crystal	symmetry	system	functional	result
B11 ZrAg	P4/nmm, no. 129	-	LDA	density of electronic states g(E) within roughly 0.2 eV on either side of the Fermi level 0.562 states/eV per atom; average v<sub>F</sub> 4.972 10⁵ m/s
B1 zirconium(IV) carbide	-	at 2 GPa	GGA-PBE	density of electronic states g(E) within roughly 0.2 eV on either side of the Fermi level 0.153 states/eV per atom; average v<sub>F</sub> 5.615 10⁵ m/s; ħω_p (directional average) 3.165 eV; product of resistivity and electron mean free path, averaged over directions 31.33 10⁻¹⁶ Ω m²